First-principles data

DFT (r2SCAN) gives trigonal Tc<sub>2</sub>H (space group No. 164) an avg. Im ε<sub>inter</sub> for λ from 800 to 2500 nm of 27.
r2SCAN-L gives HfSc3Ga4Sb4 (space group I4mm) a ΔE<sub>f</sub> of -0.48 eV per atom.
r2SCAN+rVV10 gives Ta2WTe2Se4 (space group P3m1) a calculated density of 8.54 g/cm3.
r2SCAN+rVV10 gives monoclinic CsKZrS<sub>3</sub> (space group No. 15) a nearest-neighbour Zr–S distance of 2.37 Å, a nearest-neighbour K–S distance of 3.02 Å and a nearest-neighbour Cs–S distance of 3.54 Å.